VO2F in Cc
functional: r2SCAN+rVV10
mean atomic volume: 11.6 A^3/atom

monoclinic Pr3Ga5O12 in Pm
functional: r2SCAN
highest value of the Brillouin figure n⁷p²/(ρv): 11.7 10⁻⁹ m² s/kg
dn_avg/dP: 0.29 10⁻³ per GPa
highest photoelastic stress coefficient: 3.21 per TPa
highest AO figure of merit for longitudinal acoustic waves: 0.69 10⁻¹⁵ s³/kg

hexagonal CaZn2 in P6/mmm
functional: r2SCAN, for the best-conducting or the mean polarisation
remark: above a zero of ε1 at 3.58 eV that is too damped to count
energy of the lowest-lying plasmon mode for the most conducting or the mean polarization: 10.99 eV

AuGa9 in R32
functional: r2SCAN, for the best-conducting or the mean polarisation
energy of the lowest-lying plasmon mode for the most conducting or the mean polarization: 13.91 eV

orthorhombic K2AgSb in Cmcm
functional: HSE06
formation energy per atom: -0.47 eV per atom

monoclinic Sr5CoSn3O12 in Cm
functional: PBE+U
total magnetic moment per atom: 0.14 μ_B/atom

rhombohedral TeCl6 in R-3
functional: r2SCAN+D4
density: 2.89 g/cc

monoclinic Zn2BeTe3 in Cc
functional: HSE06
theoretical Eg: 2.82 eV